When the (111) surface of Ru8PdZn7Sb8 (Fm-3m) is calculated with r²SCAN (remark: on the Pd side of (111), next to Ru), the energy of H2's fragments side by side in r2SCAN is -0.70 eV.

When ZnFeMn6N2(001) surface (P4/mmm) is calculated with r²SCAN (remark: on the MnZn side of (001), next to Mn and Zn), the energy of H2's fragments side by side in r2SCAN is -0.05 eV.